Computed values

| formula | space group | system | method | remark | result |
|---|---|---|---|---|---|
| MnGa4 | Im-3m | - | revPBE+D3 | in its own antiferromagnetic order | net magnetization 0.00 μB/atom |
| RuNb2O6 | Pbcn | - | r²SCAN+U | - | net magnetization 0.00 μB/atom |
| Zr6CO2 | P-31m | - | r2SCAN | metallic, and in good metals electrons carry most of the heat | B/G 2.44; longitudinal sound velocity 6.18 km s⁻¹; shear wave velocity 3.18 km s⁻¹; mean acoustic wave velocity 3.56 km s⁻¹; θ_Debye 419 K; minimum lattice thermal conductivity 1.1 W/m-K |
| Fm-3m Be2C(111) with a P6_3/mmc Ti(10-11) overlayer | - | - | r²SCAN+rVV10 with HSE06 band edges | this method failed a lab check: a barrier's change between two metals on one substrate | n-type barrier height 1.16 eV; p-type barrier height 0.752 eV |
| Sr2MnAlTe5 | Cmc2_1 | - | r²SCAN+rVV10 | - | μ_Mn 4.18 μ_B |
| Pm-3m SmRh(110) on F-43m InAs(110) | - | - | r²SCAN+rVV10 | this method failed a lab check: work of separation | W_sep 2.03 J/m2 |
| Ba2AuF6 | Cmce | - | HSE06 | - | max abs(m) in Au atomic spheres 0.58 μ_B |
| calcium copper selenite | C2/c | - | r²SCAN shifted to the HSE06 gap | - | static refractive index n(0) 1.84; electronic contribution to the dielectric constant 3.39; refractive index at 589 nm 1.88; birefringence Δn at long wavelengths 0.193; birefringence at 589 nm 0.217; Abbe's number 34 |
| GaGe2P | I-42d | - | N12 | - | calculated electronic band gap 0.51 eV |
| TiCo2Pt | P4/mmm | - | r2SCAN | - | crystallographic density D_x 11.6 g cm⁻³ |
| Ag2PbPuCl8 | P-1 | - | r²SCAN+rVV10 | - | magnetization 0.14 T |
| Zr6RhSb2 | P-62m | - | r2SCAN | - | ΔH_f -0.74 eV atom⁻¹ |
| CoPd12Cu6 | R-3 | - | r2SCAN | - | Bader volume averaged over Co sites 10.9 Å^3; Bader volume averaged over Pd sites 15.3 Å^3; Bader volume averaged over Cu sites 11.3 Å^3 |
| CuCoPtS4 | Imma | - | r2SCAN | - | vibrational Helmholtz free energy at 50 K 48 meV/atom; vibrational Helmholtz free energy at 100 K 46 meV/atom; vibrational Helmholtz free energy at 200 K 34 meV/atom; vibrational Helmholtz free energy at 298 K 14 meV/atom; vibrational Helmholtz free energy at 600 K -89 meV/atom; vibrational Helmholtz free energy at 1000 K -284 meV/atom |
| C15H13N3O2 | P-1 | - | r²SCAN+rVV10 | - | electron band mass 6.50 mₑ |
| BaCa2Te3 | P-3m1 | - | r²SCAN+rVV10 | - | calculated E_g^dir 2.56 eV; bandgap calculated with spin–orbit coupling (SOC) 1.48 eV |
| Sc6Pt2C | P2_1/c | - | r2SCAN | - | interstitial electron count per f.u. 0.61 |
| Na2LuMoO4(PO4) | Ibca | N on O's site, site 16f at 0.04 0.13 0.77, in the growth that favours it most | r²SCAN with HSE06 band edges | further charges may be stable | formation energy E_f of the defect with charge +3 for a Fermi level at the top of the valence band -2.49 eV; formation energy E_f of the defect with charge 0 for a Fermi level at the top of the valence band 2.93 eV; formation energy E_f of the defect with charge -1 for a Fermi level at the top of the valence band 5.53 eV |
| F-43m BAs(110) on F-43m InAs(110) | - | - | r²SCAN+rVV10 | - | W_sep 0.978 J/m2; smallest cross-interface atomic separation 2.09 Å; interface dipole potential 0.416 eV |
| CuAg3O4 | Fmmm | - | PBEsol | - | ΔH_f -0.25 eV atom⁻¹ |
| Sc2Cu3Ga4 | Cmce | - | r2SCAN | - | ρλ figure of merit along the worst transport axis 19.3 ×10⁻¹⁶ Ω m² |
| film of I4_1/amd CaCrO4(100) on Fd-3m Ge(111) | - | - | r²SCAN+rVV10 | - | W_sep 0.866 J/m2; smallest cross-interface atomic separation 1.88 Å; interface dipole potential 0.533 eV |
| Li3AgSe2 | Ibam | - | r2SCAN | - | calculated E_g^dir 2.70 eV |
| Ir(111) on Mo-ended Mo2B(001) (CuAl2 structure) | - | - | r²SCAN+rVV10 | this method failed its lab check | W_sep 5.92 J/m2; adhesion energy W_ad (capped at twice the metal's surface energy) 5.81 J/m2; contact angle (CA) 0 deg |